CaFe2O4-type NaMn2O4 by r2SCAN+U → net magnetic moment 7.0 μB per formula unit
neodymium orthoferrite (NdFeO3) by vdW-DF3-opt2 (remark: in its own antiferromagnetic order; 4f moments left out) → net magnetic moment 0.00 μB per formula unit
UGe2 (Cmmm) by PBEsol+SOC (remark: other calculations of this phase find no net moment) → net magnetic moment 1.37 μB per formula unit
Lu2PtO4 (Cmce) by r²SCAN → net magnetic moment 0.00 μB per formula unit
tetragonal Ba5Zn3O (P4/nmm, no. 129) by r2SCAN+rVV10 → net magnetic moment 0.00 μB per formula unit
Fe2Co2Al (I4/mmm) by r²SCAN → net magnetic moment 8.12 μB per formula unit
Nb3Se2S4 (P-6m2) by PBE → net magnetic moment 0.00 μB per formula unit
monoclinic Sn2SbSF5 (Pm, no. 6) by r²SCAN → net magnetic moment 0.00 μB per formula unit
spinel zinc manganite by r2SCANh (remark: in its own antiferromagnetic order) → net magnetic moment 0.00 μB per formula unit
tetragonal Sr2Bi2Ti2OF2 (I4/mmm, no. 139) by r²SCAN → net magnetic moment 0.00 μB per formula unit
Ag3UO4 (I4/mmm) by TASK (remark: another spin order may be lower) → net magnetic moment 1.00 μB per formula unit
ScInP2S6 (P21) by HSE06+D3 → net magnetic moment 0.00 μB per formula unit
orthorhombic Cu5NbO4 (Immm, no. 71) by r²SCAN → net magnetic moment 0.00 μB per formula unit
tetragonal Na5AuO2Te (P4/mmm, no. 123) by r²SCAN → net magnetic moment 0.00 μB per formula unit
cubic Gd7TmV8F48 (Fm-3m, no. 225) by r2SCAN+U (remark: 4f moments left out; the magnetic order is undecided) → net magnetic moment 33.00 μB per formula unit
tetragonal NiSc4N4H (I4/mmm, no. 139) by r²SCAN (remark: the magnetic order is undecided) → net magnetic moment 0.98 μB per formula unit
YbYH3 (Fd-3m) by r²SCAN → net magnetic moment 0.99 μB per formula unit
tetragonal CoCuAs (P4/nmm, no. 129) by r²SCAN → net magnetic moment 0.58 μB per formula unit
BaCrSe3 (Pm-3m) by AM05 (remark: not the ground state) → net magnetic moment 2.56 μB per formula unit
triclinic FeSc3O6 (P1, no. 1) by r2SCAN+U → net magnetic moment 0.00 μB per formula unit
orthorhombic PtInSi2 (Cmce, no. 64) by r²SCAN → net magnetic moment 0.00 μB per formula unit
ZrGeSb (P4/nmm) by r2SCAN+rVV10 → net magnetic moment 0.00 μB per formula unit
tetragonal La2Co3RhAs4 (P-4m2, no. 115) by r²SCAN → net magnetic moment 0.00 μB per formula unit
tetragonal TlBi2O4Cl (P4/mmm, no. 123) by r2SCAN+rVV10 → net magnetic moment 0.00 μB per formula unit